RbAgInBr6 (#5); r²SCAN+rVV10 shifted to the HSE06 gap; refractive index n at 37° from [100] (λ = 589 nm) 2.02; index of refraction at 589 nm along a principal axis tilted 42° from b 2.14; refractive index at 589 nm at 29° to the c axis 2.28